Computed values

Compound & Space group & System & Theory & Remark & Result \\
\hline
hexagonal B6 C3 Ce2 Sc1 & P6/mmm, hexagonal & - & DFT (r2SCAN) & - & volume per atom 11.0 Å^3/atom \\
monoclinic B4 Ba2 O11 Sc2 & C2/c, monoclinic & K dopant on a Ba site & r2SCAN with HSE06 band edges & further charges may be stable & trap level E$_{t}$ − E$_{v}$ (0/-1) 1.18 eV; trap depth E$_{c}$ − E$_{t}$ (0/-1) 4.14 eV \\
trigonal Pt4 S1 Se7 & P3m1, trigonal & neutral Se-site vacancy (site 4 of 7), 36-atom supercell, referenced to the pure elements & HSE06+D3(BJ) & doubtful: it includes the strain energy of another functional's geometry & formation enthalpy 2.52 eV \\
AgCo5Al6 & Cmmm & - & hybrid DFT (HSE06) & - & computed bandgap energy 0.00 eV \\
orthorhombic Mn1 Ru1 Si2 & Pmma, orthorhombic & - & DFT (r2SCAN) & - & imaginary part of the interband dielectric function at 3 eV 16; imaginary part of the interband dielectric function at 5 eV 6.2 \\
hexagonal Fe1 Te1 & P6$_{3}$/mmc, hexagonal & - & SCAN & - & net magnetic moment μ 1.35 μB/atom \\
tetragonal Ga5 In1 Mg8 & I$\bar{4}$, tetragonal & - & DFT (r2SCAN) & - & E$_{f}$ -0.04 eV/atom \\
wollastonite (CaSiO3) & P-1 & - & DFT (r2SCAN) & - & rms displacement of Ca along the a axis at 298 K 0.081 Å; rms displacement u$_{rms}$ of Ca along [010] at T = 298 K 0.077 Å; rms displacement of Ca along c at 298 K 0.082 Å; rms displacement of Si along the a axis at 298 K 0.070 Å; rms displacement u$_{rms}$ of Si along [010] at T = 298 K 0.065 Å; rms displacement of Si along c at 298 K 0.069 Å \\
tetragonal Fe1 La1 N5 Th2 & I4/mcm, tetragonal & - & DFT (r2SCAN) & - & mean net atomic charge of La from Bader analysis 1.95 e; mean net atomic charge of Fe from Bader analysis 1.34 e; mean net atomic charge of Th from Bader analysis 2.38 e; mean net atomic charge of N from Bader analysis -1.61 e \\
monoclinic At2 Te2 Th1 & C2/m, monoclinic & - & r2SCAN+rVV10 & - & energy above the hull (EAH) 0.0 meV per atom; crystal density 7.16 g/cm3; energy of formation including the spin-orbit interaction -0.945 eV/atom \\
wurtzite GaN & - & Zn–Sc complex (Zn$_{Ga}$–Sc$_{Ga}$) & hybrid DFT (HSE06) & shallow levels aren't counted & highest stable charge state q$_{max}$ 0 e; lowest stable net charge -1 e \\
rhombohedral Cd1 Mg1 Se2 & R3m, rhombohedral & - & MACE-MPA-0 (machine-learned potential) & - & volume per atom 28.6 Å^3/atom \\
WP2 & C2/m & +3.6% shear strain between [100] and [010] & DFT (r2SCAN) & - & electron-phonon coupling parameter 0.376; 300 K electron mean free path 5.560 nm \\
monoclinic Al1 Ga1 Lu2 N4 & C2/m, monoclinic & - & DFT (PBEsol) & - & static ε$_{r}$ 38.8 \\
orthorhombic Ca2 Ge1 O4 & Pnma, orthorhombic & Ca-site vacancy, site at 0 0 0, multiplicity 4, Wyckoff letter a & r2SCAN with HSE06 band edges & further charges may be stable & unpaired electron number in the q = +2 state 0.00; unpaired electron number in the q = +1 state 1; unpaired electron number in the q = -1 state 1; unpaired electron number in the q = -2 state 0.00 \\
hexagonal Cu1 Dy3 Ge1 Se7 & P6$_{3}$, hexagonal & Mg dopant on a Cu site & r2SCAN with HSE06 band edges & 4f levels left out & trap level E$_{t}$ − E$_{v}$ (+1/0) 2.01 eV; trap depth E$_{c}$ − E$_{t}$ (+1/0) 0.02 eV \\
Cr3Rh3S8 & P-1 & - & PBEsol+DMFT at 600 K with a fixed double counting & - & share of the density of states projected onto magnetic ions at the poorer gap edge in dynamical mean-field theory (0 if there is no gap or a wide band sets it) 0.00 %; DMFT average long-lived local moment per Cr atom 3.20 μ_B \\
tetragonal Cd1 Cl6 Cu1 Tl2 & I4/m, tetragonal & - & r2SCAN+U+rVV10 & - & net magnetic moment μ 0.00 μB/atom \\
orthorhombic Ni2 Pd1 Zn8 & Cmmm, orthorhombic & - & DFT (r2SCAN) & - & Ni–Zn nearest-neighbor distance 2.34 Å; nearest-neighbour Zn–Zn distance 2.48 Å; Pd–Zn nearest-neighbor distance 2.51 Å \\
monoclinic Ag1 Ca1 La1 Se3 & P2$_{1}$/m, monoclinic & - & r2SCAN+rVV10 & - & hole effective mass along b 0.35 m0; hole mass along the a-axis 5.9 m0 \\
orthorhombic H2 O3 Se1 & P2$_{1}$2$_{1}$2$_{1}$, orthorhombic & - & r2SCAN+rVV10 & - & occupation n_1s per H atom 0.4; occupied H 1s band centre relative to the VBM -6.82 eV; occupation n_4p per Se atom 2.1; occupied Se 4p band centre relative to the VBM -4.79 eV; occupation n_2p per O atom 4.9; occupied O 2p band centre relative to the VBM -2.98 eV \\
tetragonal Nb1 Pt2 Ti1 & P4/mmm, tetragonal & - & DFT (r2SCAN) & - & real part ε$_{1}$ of the complex permittivity for 633 nm light -9.6; imaginary permittivity ε″ at 633 nm 28 \\
monoclinic In12 Mg2 Sn5 & C2/m, monoclinic & - & DFT (r2SCAN) & - & DOS at the Fermi level 0.43 per eV per atom \\
tetragonal Co1 Ge2 Hf1 & P4/nmm, tetragonal & - & r2SCAN+DMFT at 600 K with a fixed double counting, paramagnetic & - & DMFT spectral gap in the paramagnetic state 0.0 eV; DMFT mass enhancement 1.36; DMFT electronic specific heat coefficient per formula unit 6.6 mJ/(mol K²); maximum DMFT instantaneous local moment √⟨m_z²⟩ 1.39 μ_B; maximum persistent local moment μ$_{loc}$ (one Cartesian component, paramagnetic DMFT) 0.23 μ_B \\